DFT results

F1 La1 Te1 (P4/nmm) / LDA (remark: without LO-TO splitting) / maximum zone-center phonon frequency (no LO-TO splitting): 276 1/cm